Computed values

Calculations on BaNiNp₂S₄ (space group Cmcm) with DFT (r2SCAN) yield a ρλ along the worst axis of 246 ×10⁻¹⁶ Ω m² and a spin polarization of the current of 100 %.
Calculations on HgSnBi₂ (space group I4̄2d) with hybrid DFT (HSE06) yield a theoretical SOC-corrected band gap of 0.00 eV.
With r2SCAN+rVV10, we obtain for SrHf(BO₃)₂ (space group R3̄) a net magnetization of 0.00 μB/atom.
With r2SCAN+rVV10, we obtain for BiUTe (space group P4/nmm) a centroid of the occupied U 5f PDOS (E_F = 0) of -0.38 eV, a Te 5s electron count per atom (filled states) of 1.6, a centroid of the occupied Te 5s PDOS (E_F = 0) of -11.29 eV, a Te 5p electron count per atom (filled states) of 4.3 and a centroid of the occupied Te 5p PDOS (E_F = 0) of -2.98 eV.
With DFT (r2SCAN), we obtain for SmPtGa (space group Pnma) an average QTAIM charge of Sm of 1.58 e, an average QTAIM charge of Pt of -1.68 e and an average QTAIM charge of Ga of 0.10 e.
Calculations on In₂GaBNP₃ (space group P1) (-2% biaxial strain in the (010) plane) with evGW@r2SCAN yield a theoretical E_g (direct) of 0.629 eV.
With DFT (r2SCAN), we obtain for Ca₄Ag₃Ga (space group P4/mmm) a width of the photon-energy range with hyperbolic dispersion of 0.00 eV and an average interband ε₂ between 800 and 2500 nm of 20.
Calculations on MnRu₂Ir₅ (space group I4/mmm) with DFT (r2SCAN) yield an atomic volume of 13.9 A^3/atom.
With r2SCAN shifted to the HSE06 gap, we obtain for CaZnOS (space group P6₃mc) a direct absorption onset at α = 1 μm⁻¹ of 4.07 eV, a theoretical onset energy in excess of the band gap E_g of 0.03 eV, a direct absorption onset at α = 10 μm⁻¹ of 4.87 eV, a direct-transition absorption coefficient α(589 nm) of 0.00 per μm and a η_max of an ideal 0.5 μm thick solar cell (direct transitions only) of 0.0 %.
Calculations on TlPdPaS₃ (space group Cmcm) with r2SCAN+SOC yield a r2SCAN gap with SOC of 0.48 eV.
With r2SCAN+SOC, we obtain for InB₄P₅ (space group R3m) a mean density of states in a window of roughly ±0.2 eV centred on E_F of 0.168 states/eV per atom.
Calculations on K₃V₅O₁₄ (space group P31m) with DFT (r2SCAN) yield a peak electromechanical coupling k² of the shear thickness mode of 11.0 %, a maximum effective transverse piezoelectric coefficient e_31,f of 0.37 C/m² and a largest piezoelectric energy harvesting (PEH) figure of merit of 1.5 GPa.
Calculations on NaCuC2 (space group P4/mmm) with DFT (r2SCAN) yield a mean atoms-in-molecules (AIM) basin volume for Na of 9.8 Å^3, a mean atoms-in-molecules (AIM) basin volume for Cu of 24.1 Å^3 and a mean atoms-in-molecules (AIM) basin volume for C of 17.1 Å^3.
With DFT (r2SCAN), we obtain for half-Heusler HoAuPb a shear modulus of 40.2 GPa, a modulus of elasticity of 104 GPa, a Poisson's coefficient ν of 0.29, a crystal density of 12.3 g/cc, a bulk modulus −V(∂P/∂V) of 83.1 GPa and an A_U of 0.12.
Calculations on C28H32Br2CuN8O2 (space group P-1) with r2SCAN+rVV10 yield an elastic tensor component C11 of 15.5 GPa, an elastic tensor component C12 of 11.4 GPa, an elastic tensor component C13 of 13.1 GPa, an elastic tensor component C22 of 24.0 GPa, an elastic tensor component C23 of 13.7 GPa and an elastic tensor component C33 of 33.0 GPa.
Calculations on Co substituting for Al (Co_Al) in O-Al glass (40 at.% Al, balance O) (mean over sites, Fermi level at the valence band's top, against fcc Co and fcc Al) with DFT (r2SCAN) (remark: the same calculation in HSE06 failed its lab check; a learned potential made the glass) yield a formation energy of the +1 charge state of 5.54 eV, a formation energy of the 0 charge state of 5.59 eV, a formation energy of the -1 charge state of 7.23 eV and a formation energy of the -2 charge state of 11.67 eV.
With DFT (PBEsol), we obtain for RbI (space group P63/mmc) a transverse elastic wave velocity in the polycrystal of 1.158 km/s and a θ_D from the mean sound velocity of 105.5 K. Experiment gives RbI (Fm-3m) a Debye temperature of 115 K (calorimetric, fit at T near theta/2). Experiment gives RbI (NaCl structure, Fm-3m) a transverse speed of sound of 1.179 km/s (polycrystal, derived from elastic constants and density, VRH average).
Calculations on C7H12O10SZn (space group Cc) with r2SCAN+rVV10 yield a B_0 of 30 GPa.
With DFT (r2SCAN), we obtain for MgTiNiPt (space group F4̄3m) a d(log moment)/d(log volume) of 1.23 and a bulk modulus −V(∂P/∂V) of 155 GPa.
Calculations on Ca2CdAs2 (space group Cmc21) with DFT (PBEsol) yield a heat of formation of -0.95 eV atom⁻¹.
With DFT (r2SCAN), we obtain for Ca₃Al₃SbSi₂O₁₄ (space group P321) (remark: signs depend on the cell's orientation) a purely electronic Pockels coefficient r11 of 0.43 pm/V and a purely electronic Pockels coefficient r41 of 0.00 pm/V.
With DFT (r2SCAN), we obtain for a neutral Rh vacancy in Sc4Rh7Ge6 (space group Im-3m) (site 12d at 0.25 0 0.5, Rh-rich) an unrelaxed defect formation energy of 2.28 eV and a ΔM_tot of 0.0 Bohr magnetons.
Calculations on ZnGa₂SiN₄ (space group I4̄2m) with DFT (r2SCAN) yield a heat of formation of -0.80 eV atom⁻¹.
With DFT (r2SCAN), we obtain for FeCo5 (space group C2/m) a ρλ along the worst axis of 8.20 ×10⁻¹⁶ Ω m² and a spin polarization of the current of 58 %.